DFT results

Formula & Symmetry & Method & Energy above the hull (EAH) [meV per atom] & Crystal binding energy relative to isolated atoms [eV/atom] & N(E$_F$) [per eV per atom] & Band value of the electronic specific heat coefficient [mJ/(mol K²)] & ρ [g/cc] & Spin-orbit-corrected formation energy per atom [eV/atom] \\
\hline
cubic SnVNb$_6$ & Pm-3, #200 & DFT-r2SCAN & 6 & 5.94 & 0.67 & 12.64 & 8.41 & -0.124 \\